First-principles data

crystal & symmetry & functional & result \\
\hline
SrSnTe₂ & R-3m & GGA-PBEsol & conventional cell volume (hexagonal axes) 407.4 Å³; number of formula units Z 3 \\
Ba₂LaCu₂TaO₈ & P4/mmm & r²SCAN & unit cell volume (14 atoms) 190.3 Å³; volume per atom 13.59 Å³ \\